Calculated properties

Compound & Space group & Case & Functional & Remark & Result \\
\hline
MgBr$_2$·9H$_2$O & C2/c, no. 15 & - & r²SCAN+rVV10 & - & main component V$_{zz}$ of the EFG tensor at Mg 0.92 ×10²¹ V/m²; EFG asymmetry parameter η at the Mg site 0.14; unsigned quadrupole coupling constant (QCC) of Mg 4.44 MHz; highest NQR transition frequency for Mg 1.33 MHz; main component V$_{zz}$ of the EFG tensor at Br 4.71 ×10²¹ V/m²; EFG asymmetry parameter η at the Br site 0.49 \\
Ca3Y3ScS8 & R-3m & - & r2SCAN meta-GGA & - & real permittivity ε′ at 633 nm 2.6; ε$_2$ at 633 nm 0.63 \\
Fe$_6$NiRh & Cmmm, no. 65 & - & r2SCAN meta-GGA & - & main component V$_{zz}$ of the EFG tensor at Ni 1.14 ×10²¹ V/m²; EFG asymmetry parameter η at the Ni site 0.16; unsigned quadrupole coupling constant (QCC) of Ni 4.45 MHz; highest NQR transition frequency for Ni 2.24 MHz; main component V$_{zz}$ of the EFG tensor at Rh 5.73 ×10²¹ V/m²; EFG asymmetry parameter η at the Rh site 0.16 \\
Nb2MoO8 & P1 & interstitial O & r²SCAN with HSE06 band edges & - & (+3/+4) thermodynamic transition level above the valence band edge 0.04 eV; (+3/+4) thermodynamic transition level below the conduction band edge 3.25 eV; (0/+1) thermodynamic transition level above the valence band edge 1.95 eV; (0/+1) thermodynamic transition level below the conduction band edge 1.35 eV; (-2/0) thermodynamic transition level above the valence band edge 2.06 eV; (-2/0) thermodynamic transition level below the conduction band edge 1.23 eV \\
amorphous Hf68Al17Si15 oxynitride with 50% N & - & - & r²SCAN+rVV10 & a learned potential made the glass & mass per unit volume 8.10 g/cm3 \\
HfTa2Al2 & P4/mbm & - & r2SCAN meta-GGA & - & mean imaginary dielectric constant ε₂ due to interband transitions at wavelengths of 800 to 2500 nm 21 \\
PrNdZn$_2$Sb$_2$O$_2$ & P4mm, no. 99 & - & r2SCAN meta-GGA & - & electron density-of-states effective mass 0.31 mₑ; N$_c$ at 300 K 4.4e+18 cm⁻³; ΔE to next CB 1.00 eV; hole effective mass 0.35 mₑ; valence-band density-of-states effective mass 2.6 mₑ; valence band effective density of states N$_v$ at 300 K 1.1e+20 cm⁻³ \\
WCoP$_2$ & P6$_3$/mmc, no. 194 & - & r2SCAN meta-GGA & - & interband contribution to ε$_2$ at 3 eV 16; interband contribution to ε$_2$ at 5 eV 12 \\
Mg$_5$ZnCl$_{12}$ & C2/m, no. 12 & - & r²SCAN+rVV10 & - & closest Zn–Cl contact distance 2.47 Å; closest Mg–Cl contact distance 2.49 Å \\
LaSc$_2$NiIr$_2$Sn$_3$ & Amm2, no. 38 & - & r2SCAN meta-GGA & - & partial DOS of La 5d states at E$_F$ per eV and La atom 0.35; partial DOS of La 4f states at E$_F$ per eV and La atom 0.060; partial DOS of Sc 3d states at E$_F$ per eV and Sc atom 0.36; partial DOS of Ni 3d states at E$_F$ per eV and Ni atom 0.27; partial DOS of Ir 5d states at E$_F$ per eV and Ir atom 0.42; partial DOS of Sn 5s states at E$_F$ per eV and Sn atom 0.023 \\
HgIrF$_6$ & R-3, no. 148 & - & r2SCAN meta-GGA & - & E(VB) − E(VB−1) in the spin channel of the valence-band maximum 0.03 eV \\
SrPd$_2$In & Pmmn, no. 59 & - & r2SCAN meta-GGA & - & formation energy -0.70 eV/atom \\
amorphous Sb$_{27}$Se$_{38}$Te$_{35}$ & - & - & r²SCAN+rVV10 & a learned potential made the glass; its conductivities tend to be high & k$_{min}$(300 K) in the Cahill-Pohl model 0.25 W/m·K; Cahill-Pohl minimum thermal conductivity at high temperature 0.25 W/m·K; longitudinal speed of sound 2.26 km s⁻¹; S-wave velocity 1.21 km s⁻¹ \\
MoPt$_2$ & Immm, no. 71 & -0.8% (100) biaxial strain & OFR2 & - & DOS within ~0.2 eV of E$_F$ 0.615 states/eV per atom; Fermi-surface average of v$_F$ 5.271 10⁵ m/s; strain energy 3.534 meV per atom; mean in-plane stress σ$_∥$ (positive = tensile) -4.640 GPa \\
zirconium disulfide (ZrS$_2$) & P6$_3$mc, no. 186 & vanadium dopant on a zirconium site, in the growth environment that most promotes this defect & r²SCAN+rVV10 with HSE06 band edges & - & E$_{form}$ at the VBM (q = +1) 0.62 eV; E$_{form}$ at the VBM (q = 0) 1.00 eV; E$_{form}$ at the VBM (q = -1) 1.83 eV \\
Sr$_5$BiAs$_2$ & I4/mcm, no. 140 & - & r²SCAN+rVV10 & - & Pugh ratio (K/G) 1.33; speed of longitudinal sound waves 3.75 km s⁻¹; speed of sound (transverse waves) 2.30 km s⁻¹; Debye-averaged speed of sound 2.54 km s⁻¹; Debye temperature T$_D$ 234 K; theoretical minimum κ$_L$ 0.45 W/m·K \\